At the r²SCAN+U level, CaCuSe2O6 (C2/c, no. 15) shows a Bader partial charge averaged over Ca sites of 1.68 e, a Bader partial charge averaged over Cu sites of 1.18 e, a Bader partial charge averaged over Se sites of 2.03 e and a Bader partial charge averaged over O sites of -1.15 e.
According to r2SCAN, AgTlSO4 (P6_3, no. 173) has a Bader partial charge averaged over Tl sites of 0.87 e, a Bader partial charge averaged over Ag sites of 0.73 e, a Bader partial charge averaged over S sites of 4.03 e and a Bader partial charge averaged over O sites of -1.41 e.